DFT results

K2MgFe(CN)6 [P2_1/c] by r2SCAN => total spin moment 0.00 μB/formula unit
Ba2Pd4Sb2S [P-3m1] by PBEsol => total spin moment 0.00 μB/formula unit
CeCo4B4 [P4_2/nmc] by PBE => total spin moment 0.00 μB/formula unit
SrY4Ge3Si2O17 [P2_1/m] by HSE06 => total spin moment 0.00 μB/formula unit